Simulation summary

Formula	Symmetry	System	Theory	Remark	Result	observed
CaRh3Sb2	C2/m	-	r2SCAN	-	Ca 3d contribution to N(EF) in states per eV per Ca atom 0.21; Rh 4d contribution to N(EF) in states per eV per Rh atom 0.55; Sb 5s contribution to N(EF) in states per eV per Sb atom 0.025; Sb 5p contribution to N(EF) in states per eV per Sb atom 0.31	-
cubic ILi	-	-	optB86b-vdW	-	bulk modulus 22 GPa	bulk modulus = 17.26 GPa (298 K, isothermal)
tetragonal Al4Ge2PtTb2	I4/mmm	-	r2SCAN	-	ΔEf -0.8 eV atom⁻¹	-
CoC4O4·6H2O	P21/c	-	r2SCAN+U+rVV10	-	formation energy relative to the convex hull 121 meV per atom; density 2.03 g/cm^3	-
PdGaF6	P-1	-	r2SCAN	-	one-dimensional r.m.s. amplitude of vibration of palladium atoms at 0 K 0.033 Å; one-dimensional r.m.s. amplitude of vibration of gallium atoms at 0 K 0.038 Å; one-dimensional r.m.s. amplitude of vibration of fluorine atoms at 0 K 0.062 Å	-
tetragonal Co4NiSc5	P4/mmm	uniaxially strained by +2.4% along [100], zero transverse strain	r2SCAN	without LO-TO splitting	highest-frequency Γ mode without LO–TO splitting 300 cm^-1	-
tetragonal AuCaGa2Pd	I-4m2	-	r2SCAN	-	g(EF) 0.40 per eV per atom	-
YIrAl11	C2/m	193Ir Mössbauer spectrum	r2SCAN	-	Ir Mössbauer shift δ (w.r.t. Ir metal) 0.40 mm/s	-
trigonal Ag2Ga4Mg3Zn2	P-3m1	-	r2SCAN	-	CIELAB lightness 87; CIELAB a* -2; yellowness (b*) 0.00; C* value in CIELAB color space 2	-
orthorhombic OSeSrZn	Pnma	-	r2SCAN	-	⟨q_Bader⟩(Sr) 1.56 e; ⟨q_Bader⟩(Zn) 1.05 e; ⟨q_Bader⟩(O) -1.37 e; ⟨q_Bader⟩(Se) -1.24 e	-
CsCeSeS	P-6m2	-	r2SCAN+rVV10	-	⟨q_Bader⟩(Cs) 0.78 e; ⟨q_Bader⟩(Ce) 1.85 e; ⟨q_Bader⟩(Se) -1.28 e; ⟨q_Bader⟩(S) -1.35 e	-
tetragonal BaO3Zr	I4/mcm	vanadium at the Zr position, 1/8 substitution	PBEsol	-	total spin magnetic moment of the cell 1 Bohr magnetons; maximum spin magnetic moment on a single atom 0.772 Bohr magnetons	-
hexagonal AsBeNa	P6_3/mmc	mobile holes (h⁺)	r2SCAN + SOC	-	highest power factor normalised by the relaxation time at 300 K with a Seebeck coefficient of magnitude no less than 100 microvolts per K 7.3 ×10¹⁰ W/(m K² s); highest power factor normalised by the relaxation time at 600 K with a Seebeck coefficient of magnitude no less than 100 microvolts per K 32 ×10¹⁰ W/(m K² s)	-
Ti4C2ON	P2/m	-	r2SCAN	-	interband part of Im ε(ω) at a photon energy of 3 eV 8.2; interband part of Im ε(ω) at a photon energy of 5 eV 9.2	-
CsRbSc6In6(NO2)2F40	Pm	-	r2SCAN	-	shear modulus μ 29 GPa; Young's modulus E 72 GPa	-
tetragonal ordered Mg0.25Cd0.5Zn0.25Se	I-4	Li at the Mg position (Li_Mg), at the allowed chemical potentials that minimize its formation energy	r2SCAN+rVV10 with HSE06 band edges	further charges may be stable	formation energy at the VBM for charge state +1 1.02 eV; formation energy at the VBM for charge state -1 1.39 eV	-